Simulation summary

When orthorhombic Tb5Ni2In4 (Pbam) is calculated with r²SCAN, the elastic constant (C11) is 111 GPa, the elastic constant (C12) is 46.0 GPa, the elastic constant (C13) is 58.2 GPa, the elastic constant (C22) is 130 GPa, the elastic constant (C23) is 50.7 GPa and the elastic constant (C33) is 97.0 GPa.
When triclinic scandium(III) telluride (P-1) is calculated with r²SCAN+rVV10, the elastic constant (C45) is -0.3 GPa, the elastic constant (C46) is -2.0 GPa and the elastic constant (C56) is -0.1 GPa.
When Y2IrAl3 (P63/mmc) is calculated with r²SCAN, the elastic constant (C11) is 193 GPa, the elastic constant (C12) is 52.2 GPa, the elastic constant (C13) is 72.6 GPa, the elastic constant (C33) is 230 GPa and the elastic constant (C44) is 90.9 GPa.
When triclinic Co7Al12 (P-1) is calculated with r²SCAN, the elastic constant (C11) is 275 GPa, the elastic constant (C12) is 82.4 GPa, the elastic constant (C13) is 90.0 GPa, the elastic constant (C22) is 303 GPa, the elastic constant (C23) is 87.7 GPa and the elastic constant (C33) is 270 GPa.
When monoclinic Y4GaTeS2 (P2/m) is calculated with r²SCAN, the elastic constant (C46) is 24.0 GPa.
When monoclinic GdMoO4Cl (C2/m) is calculated with r²SCAN, the elastic constant (C11) is 140 GPa, the elastic constant (C12) is 39.8 GPa, the elastic constant (C13) is 63.4 GPa, the elastic constant (C22) is 155 GPa, the elastic constant (C23) is 28.5 GPa and the elastic constant (C33) is 122 GPa.
When mullite-type Al5O6(BO3) is calculated with r²SCAN, the elastic constant (C44) is 84.3 GPa, the elastic constant (C55) is 102 GPa and the elastic constant (C66) is 81.6 GPa.
We ran r²SCAN+rVV10 on monoclinic C4H12Cl2FeO4 (P21/c) and found that its elastic constant (C11) is 44.0 GPa, its elastic constant (C12) is 14.9 GPa, its elastic constant (C13) is 6.4 GPa, its elastic constant (C22) is 44.3 GPa, its elastic constant (C23) is 16.4 GPa and its elastic constant (C33) is 23.1 GPa.
When orthorhombic Sc3MoC3 (Cmcm) is calculated with r²SCAN, the elastic constant (C44) is 76.0 GPa, the elastic constant (C55) is 65.8 GPa and the elastic constant (C66) is 107 GPa.
When tetragonal Sc2Fe3Si5 (P4/mnc) is calculated with r²SCAN, the elastic constant (C11) is 350 GPa, the elastic constant (C12) is 82.6 GPa, the elastic constant (C13) is 76.1 GPa, the elastic constant (C33) is 269 GPa, the elastic constant (C44) is 105 GPa and the elastic constant (C66) is 115 GPa.
When Zr2W3Si4 (P21/c) is calculated with r²SCAN, the elastic constant (C11) is 338 GPa, the elastic constant (C12) is 169 GPa, the elastic constant (C13) is 141 GPa, the elastic constant (C22) is 341 GPa, the elastic constant (C23) is 128 GPa and the elastic constant (C33) is 353 GPa.
When ScHfAu4 (C2/m) is calculated with r²SCAN, the elastic constant (C44) is 99.1 GPa, the elastic constant (C55) is 69.0 GPa, the elastic constant (C66) is 74.4 GPa, the elastic constant (C15) is 16.1 GPa, the elastic constant (C25) is -11.9 GPa and the elastic constant (C35) is 18.4 GPa.
We ran r²SCAN+rVV10 on orthorhombic Bi3GaSe6 (Cmc21) and found that its elastic constant (C11) is 89.0 GPa, its elastic constant (C12) is 28.9 GPa, its elastic constant (C13) is 46.0 GPa, its elastic constant (C22) is 73.0 GPa, its elastic constant (C23) is 36.7 GPa and its elastic constant (C33) is 76.2 GPa.
When monoclinic La2NiPt (P21/m) is calculated with r²SCAN, the elastic constant (C44) is 18.6 GPa, the elastic constant (C55) is 16.1 GPa, the elastic constant (C66) is 27.8 GPa, the elastic constant (C15) is -2.1 GPa, the elastic constant (C25) is 2.8 GPa and the elastic constant (C35) is -2.8 GPa.
When monoclinic Sn2(SO4)F2·H2O (P21/c) is calculated with r²SCAN+rVV10, the elastic constant (C46) is -1.7 GPa.
We ran r²SCAN on trigonal Y3Mg2In (P-3m1) and found that its elastic constant (C11) is 110 GPa, its elastic constant (C12) is 29.6 GPa, its elastic constant (C13) is 15.2 GPa, its elastic constant (C33) is 120 GPa, its elastic constant (C44) is 27.5 GPa and its elastic constant (C14) is 18.6 GPa.
We ran r²SCAN on monoclinic Lu3Y13O24 (C2) and found that its elastic constant (C44) is 77.1 GPa, its elastic constant (C55) is 56.5 GPa, its elastic constant (C66) is 75.3 GPa, its elastic constant (C15) is 0.2 GPa, its elastic constant (C25) is 0.0 GPa and its elastic constant (C35) is 0.3 GPa.
We ran r²SCAN+rVV10 on tetragonal Ba2ZrSe4 (I4/mmm) and found that its elastic constant (C11) is 111 GPa, its elastic constant (C12) is 22.3 GPa, its elastic constant (C13) is 27.8 GPa, its elastic constant (C33) is 102 GPa, its elastic constant (C44) is 18.3 GPa and its elastic constant (C66) is 20.6 GPa.
We ran r²SCAN on tetragonal LaYSbO2 (I4mm) and found that its elastic constant (C11) is 130 GPa, its elastic constant (C12) is 64.5 GPa, its elastic constant (C13) is 39.6 GPa, its elastic constant (C33) is 115 GPa, its elastic constant (C44) is 19.6 GPa and its elastic constant (C66) is 55.0 GPa.
We ran r²SCAN on orthorhombic VCrB3 (Cmcm) and found that its elastic constant (C44) is 245 GPa, its elastic constant (C55) is 215 GPa and its elastic constant (C66) is 189 GPa.
When tetragonal Ag3Ga2AlSe6 (I-4) is calculated with r²SCAN, the elastic constant (C16) is 0.2 GPa.
We ran r²SCAN on orthorhombic TiCoSn (Pnma) and found that its elastic constant (C44) is 59.6 GPa, its elastic constant (C55) is 76.2 GPa and its elastic constant (C66) is 56.6 GPa.
We ran r²SCAN on tetragonal CaLaPd4Si4 (P4/mmm) and found that its elastic constant (C11) is 191 GPa, its elastic constant (C12) is 68.2 GPa, its elastic constant (C13) is 96.2 GPa, its elastic constant (C33) is 188 GPa, its elastic constant (C44) is 61.5 GPa and its elastic constant (C66) is 40.8 GPa.
When triclinic BaAu2SiSe3S (P1) is calculated with r²SCAN+rVV10, the elastic constant (C45) is -0.7 GPa, the elastic constant (C46) is 0.6 GPa and the elastic constant (C56) is -3.0 GPa.